Formula; Space group; Theory; Result
YCr2C2; Fddd; r²SCAN+SOC; magnetic anisotropy constant 0.17 MJ/m³
CrMnZn₂; #6; r²SCAN+SOC; "magnetic anisotropy constant 0.41 MJ/m³; magnetic anisotropy energy 0.072 meV per magnetic atom"
Zr₃Fe₂Co; #65; r²SCAN+SOC; "magnetic anisotropy constant 0.18 MJ/m³; magnetic anisotropy energy 0.036 meV per magnetic atom; magnetic anisotropy field 2.1 T; magnetic hardness parameter 2.18; bound on the energy product 9 kJ/m³; spin magnetisation 0.22 T"
Hf₄Co₃Ir; #166; r²SCAN+SOC; "magnetic anisotropy constant 0.23 MJ/m³; magnetic anisotropy energy 0.063 meV per magnetic atom; magnetic hardness parameter 1.62; bound on the energy product 22 kJ/m³; spin magnetisation 0.33 T"
CoIr; #187; r²SCAN+SOC; "magnetic anisotropy constant 27.3 MJ/m³; magnetic anisotropy energy 4.4 meV per magnetic atom; magnetic anisotropy field 60 T; magnetic hardness parameter 5.11; bound on the energy product 261 kJ/m³; spin magnetisation 1.15 T"
TiRuGa; #107; r²SCAN+SOC; "magnetic anisotropy constant 0.74 MJ/m³; magnetic anisotropy energy 0.10 meV per magnetic atom"
V₃Ir₂Pt; #74; r²SCAN+SOC; "magnetic anisotropy constant 1.21 MJ/m³; magnetic anisotropy energy 0.21 meV per magnetic atom"
Fe₂IrB; #63; r²SCAN+SOC; "magnetic anisotropy constant 9.46 MJ/m³; magnetic anisotropy energy 1.3 meV per magnetic atom; magnetic anisotropy field 16 T; magnetic hardness parameter 2.27; bound on the energy product 457 kJ/m³; spin magnetisation 1.52 T"
V5Mn6Ge; Cmmm; r²SCAN+SOC; "magnetic anisotropy constant 0.081 MJ/m³; magnetic anisotropy energy 0.0075 meV per magnetic atom; magnetic anisotropy field 0.56 T; magnetic hardness parameter 0.87; bound on the energy product 27 kJ/m³; spin magnetisation 0.37 T"
C6H14Mn2N2O10P2; P21/c; r²SCAN+SOC; "magnetic anisotropy constant 0.027 MJ/m³; magnetic anisotropy energy 0.027 meV per magnetic atom"
Y₂FeAl₈; #123; r²SCAN+SOC; "magnetic anisotropy constant -0.13 MJ/m³; magnetic anisotropy energy -0.17 meV per magnetic atom"
Ba₂MnAs₂; #72; r²SCAN+SOC; "magnetic anisotropy constant 0.014 MJ/m³; magnetic anisotropy energy 0.014 meV per magnetic atom"
RuPd₇; #225; r²SCAN+SOC; "magnetic anisotropy constant 1.02 MJ/m³; magnetic anisotropy energy 0.76 meV per magnetic atom"
Fe₅GeB₂; #140; r²SCAN+SOC; "magnetic anisotropy constant -0.72 MJ/m³; magnetic anisotropy energy -0.073 meV per magnetic atom; spin magnetisation 1.65 T"
NaCrCl₄; #15; r²SCAN+SOC; "magnetic anisotropy constant 0.014 MJ/m³; spin magnetisation 0.25 T"
MgGeIrO₆; #163; r²SCAN+SOC; "magnetic anisotropy constant 17.8 MJ/m³; magnetic anisotropy energy 11 meV per magnetic atom"